Simulation summary

[r2SCAN] CoGa4LaNi2 (space group R-3m): maximum ρλ over the transport axes = 31.6 ×10⁻¹⁶ Ω m²
[r2SCAN] Ba2InSi3Zn4 (space group P-4m2): maximum ρλ over the transport axes = 156 ×10⁻¹⁶ Ω m²
[r2SCAN] CaO6RuSr2 (space group P2_1/c): maximum ρλ over the transport axes = 88.0 ×10⁻¹⁶ Ω m², transport spin polarization P_t = 100 %
[r2SCAN] InSn (space group P21/m): maximum ρλ over the transport axes = 10.3 ×10⁻¹⁶ Ω m²